| formula | symmetry | system | theory | calculated electronic band gap [eV] |
|---|---|---|---|---|
| ordered FeSe₀.₅S₁.₅ | Pm | - | DFT-HSE06 | 1.90 |
| Cd3Pb2Se5 | Imm2 | on the lattice of Cd3Hg2Se5 | DFT-PBEsol | 0.93 |
| ordered Ge₀.₇₅Sn₀.₂₅C | Pm | - | GFN1-xTB (tight binding) | 0.00 |
| I₃Cl | Cmc2₁ | - | DFT-HSE06 | 2.01 |